## lithium dichromate (Li2Cr2O7) (space group C2)
r2SCAN+rVV10 results
conventional cell volume: 266.2 Å³
number of atoms in the cell: 22

## B4CN4 (space group R-3c)
r2SCAN+rVV10 results
conventional cell volume (hexagonal axes, 324 atoms): 2884 Å³
volume per atom: 8.900 Å³